Computed values

* ZnCr2B (space group #194): PBEsol unit cell volume (Z = 2) 88.92 Å³
* ZnAgY4 (space group #123): MACE-MPA-0 (machine-learned potential) conventional cell volume 162.7 Å³, number of atoms in the cell 6